First-principles data

Task: estimate the r²SCAN+rVV10 result for a neutral gallium vacancy in Fe3GaSn2 (space group P6/mmm, no. 191) (supercell of 36 atoms) (remark: doubtful: the moment doesn't fit the electron count, so bands are partly filled on this k-mesh).
Answer: total spin magnetic moment of the cell 1.428 Bohr magnetons and maximum local spin moment 2.647 Bohr magnetons

Q: What does mBJ give for sulfur on the nitrogen site in CsCdN3O6 (space group R3, no. 146) (16.7% S substitution)?
A: The total spin magnetic moment of the cell is 1 Bohr magnetons and the maximum local spin moment is 0.399 Bohr magnetons.

Q: What does PBEsol+SOC give for a neutral aluminum vacancy in MgAl2GeN4 (space group I-42m, no. 121) (supercell of 40 atoms)?
A: The total spin magnetic moment of the cell is 3 Bohr magnetons, the maximum local spin moment is 0.417 Bohr magnetons and the magnitude of the largest atomic orbital magnetic moment is 0.000 Bohr magnetons.

Q: What does GAM give for rhenium on the indium site in orthorhombic lanthanum indate (space group Pnma, no. 62) (12.5% Re substitution)?
A: The total spin magnetic moment of the cell is 2.004 Bohr magnetons and the maximum local spin moment is 1.696 Bohr magnetons.

Q: What does HSE06 give for a neutral calcium interstitial in RbCaVCl6 (space group P312, no. 149) (supercell of 27 atoms)?
A: The total spin magnetic moment of the cell is 8 Bohr magnetons.

Q: What does r²SCAN+rVV10 give for Ir substituting for Te (6-fold site) in Te4O9 (space group R-3) (1 in 16)?
A: The total spin magnetic moment of the cell is 3 Bohr magnetons.

Q: What does optPBE-vdW give for a neutral P-on-Ga antisite (site 2 of 4) in Ga4Al4P5As3 (space group Pmm2) (32-atom cell) (remark: doubtful)?
A: The total spin magnetic moment of the cell is 0.217 Bohr magnetons and the maximum local spin moment is 0.027 Bohr magnetons.

Task: estimate the r²SCAN result for tantalum on the nickel site in ilmenite nickel(II) titanate (substituted fraction x = 1/8) (remark: not the ground state).
Answer: total spin magnetic moment of the cell 11 Bohr magnetons and maximum local spin moment 1.603 Bohr magnetons

Task: estimate the r²SCAN+D3(BJ) result for W substituting for Hg in Cu2HgSiSe4 (space group Pmn21) (1 in 4).
Answer: total spin magnetic moment of the cell 1.935 Bohr magnetons and maximum local spin moment 1.050 Bohr magnetons

Task: estimate the r²SCAN+rVV10 result for manganese on the silver site in chalcopyrite silver indium telluride (substituted fraction x = 1/8) (remark: doubtful: the moment doesn't fit the electron count, so bands are partly filled on this k-mesh).
Answer: total spin magnetic moment of the cell 4.191 Bohr magnetons and maximum local spin moment 4.318 Bohr magnetons

Task: estimate the LDA result for Pb substituting for Na in Cs3Na3As2 (space group R-3m) (1 in 12) (remark: doubtful: the moment doesn't fit the electron count, so bands are partly filled on this k-mesh).
Answer: total spin magnetic moment of the cell 1.998 Bohr magnetons and maximum local spin moment 0.575 Bohr magnetons

Q: What does PBEsol give for a neutral iron-on-lanthanum antisite in LiLa2FeO6 (space group R-3, no. 148) (supercell of 40 atoms) (remark: not the ground state)?
A: The total spin magnetic moment of the cell is 17 Bohr magnetons and the maximum local spin moment is 3.828 Bohr magnetons.